{"compound": "monoclinic Gd2SiO5", "method": "r2SCAN, with HSE06's ε∞", "max. Gamma-point phonon frequency (incl. LO/TO splitting) [cm-1]": 1053}